{"compound": "KBi2CuS4", "space_group": "Cmc21", "method": "r2SCAN", "remark": "signs depend on the cell's orientation", "piezoelectric strain coefficient (d15) [pC/N]": 20.5, "piezoelectric strain coefficient (d24) [pC/N]": 2.0, "piezoelectric strain coefficient (d31) [pC/N]": -2.0, "piezoelectric strain coefficient (d32) [pC/N]": 15.0, "piezoelectric strain coefficient (d33) [pC/N]": 48.7}